Calculated properties

Calculations on NbNi2B2 (I4/mmm) with DFT (r2SCAN) yield a formation energy of -0.55 eV per atom.
Calculations on monoclinic Ba5Pa3O12 (P2_1/c) with DFT (r2SCAN) (remark: the magnetic order is undecided) yield a largest atomic moment of 0.27 μB, a magnetisation of 0.03 T, a size of the spin polarisation at Fermi level of 100 % and a lead of parallel spins over the best other order of 1 meV per magnetic atom.